Calculated properties

r2SCAN predicts that Ga₂As₂Se₃Te₃ in P2/m has a minimum first-shell distance around Te of 2.706 angstrom and a distance from tellurium to the furthest atom in its first coordination sphere of 2.907 angstrom.
HSE06 predicts that Pb2Cd2S3Te in Cm has a minimum first-shell distance around Te of 2.884 angstrom and a distance from tellurium to the furthest atom in its first coordination sphere of 3.453 angstrom.